Simulation summary

r2SCAN with spin–orbit coupling predicts that holes in pyrite-type palladium pernitride (space group Pa-3) (remark: The undoped crystal's own electrons and holes change the coefficient by 10 μV/K or more up to 10²⁰ per cm³ at 300 K, up to 10²¹ at 600 K and up to 10²¹ at 900 K, and the second set's often at heavier doping and lower temperature too. Those values hang on the gap, and on giving electrons and holes the same relaxation time. r2SCAN usually makes a gap too narrow. HSE06 gives these bands a gap of 0.16 eV) has a thermoelectric power at 600 K and a carrier density of 1e+18 cm⁻³ of 9 μV/K, a thermoelectric power at 600 K and a carrier density of 1e+19 cm⁻³ of 12 μV/K, a thermoelectric power at 600 K and a carrier density of 1e+20 cm⁻³ of 40 μV/K and a thermoelectric power at 600 K and a carrier density of 1e+21 cm⁻³ of 118 μV/K.
r2SCAN gives Ag7MgSr2 (space group P-4m2) an E_form of -0.2 eV per atom.
r2SCAN gives Mg2NiZn (space group Imm2) a 450 nm reflectance of 66 %, a 550 nm reflectance of 62 %, a 633 nm reflectance of 53 % and a 650 nm reflectance of 52 %.
r2SCAN with spin–orbit coupling gives AgZnGaSe3 (space group Cm) (remark: The undoped crystal's own electrons and holes change the coefficient by 10 μV/K or more up to 10¹⁸ per cm³ at 600 K and up to 10¹⁹ at 900 K, and the second set's often at heavier doping and lower temperature too. Those values, of which some even have their sign reversed, hang on the gap, and on giving electrons and holes the same relaxation time. r2SCAN usually makes a gap too narrow. HSE06 gives these bands a gap of 1.14 eV) an intrinsic electrical conductivity divided by the relaxation time at 600 K of 0.021 ×10¹⁸ per Ω m s and an intrinsic electrical conductivity divided by the relaxation time at 900 K of 0.22 ×10¹⁸ per Ω m s.
r2SCAN+U predicts that PtPd2CuO6 (space group Cmmm) has a CIELAB lightness of 71, a CIE a* of -1, a CIELAB b* (+ yellow, − blue) of -4 and a C* of 4.
r2SCAN+U gives Cu2GdLiF8 (space group I422) a magnetization M of 0.4 μB/atom.
r2SCAN+rVV10 gives GaBiSe3 (space group Ama2) (remark: without LO-TO splitting) a highest phonon wavenumber at q = 0 (without LO–TO splitting) of 275 1/cm.
r2SCAN+rVV10 predicts that C7H8N2OS (space group P2_1/c) has an effective mass of holes in the a direction of 10 mₑ and an effective hole mass parallel to b of 23 mₑ.
r2SCAN gives YRuP (space group P-62m) an unscreened plasma energy of the conduction electrons of 3.95 eV, a smallest principal value of unscreened ħω_p of 1.25 eV, a lowest plasmon energy of 18.23 eV, an interband threshold energy E_ib of 0.42 eV, a total solar absorptance of an opaque surface of 49 % and a luminous transmittance T_lum for a 10 nm thin film of 27 %.
r2SCAN with spin–orbit coupling predicts that PtRh3Ni (space group C2/m) has a m_orb(Ni) for M ∥ b of 0.051 μ_B.
RPA+ on HSE06's orbitals gives Al(i) diffusion in α-quartz germanium oxide (q=+3) (remark: this method missed its lab check) an energy barrier to migration along [0 0 1] of 0.40 eV.
r2SCAN predicts that ZnRh (space group Pm-3m) (NM calculation) has a volume per atom of 13 Å³/atom.